1. Na2CdGe2S6 (Cc, no. 9): r2SCAN+D4 unit-cell parameter a 7.263 Å, unit-cell parameter b 12.633 Å, c 11.588 Å, ∠(a, c) 98.64 deg
2. chalcopyrite LiInTe2, +1.6% biaxial strain in the (110) plane: r2SCAN meta-GGA unit-cell parameter a 6.504 Å, c 12.88 Å, calculated density 4.598 g/cc, mean distance to the closest neighbouring atom 2.791 Å, shortest In nearest-neighbour distance 2.816 Å, maximum first-shell In–neighbour separation r_max 2.823 Å [observed: unstrained LiInTe2 (chalcopyrite, I-42d): a = 6.398, c = 12.46 Å; unstrained LiInTe2 (tetragonal, I-42d): density = 4.87 g/cm³]
3. SnF4 (I4/mmm): BEEF-vdW unit-cell parameter a 4.175 Å, c 8.534 Å [observed: a = 4.048, c = 7.93 Å (SnF4 type)]
4. BaBO3 (P1, no. 1): r2SCAN meta-GGA unit-cell parameter a 3.912 Å, unit-cell parameter b 5.410 Å, c 8.012 Å, calculated density 4.145 g/cc, mean distance to the closest neighbouring atom 1.624 Å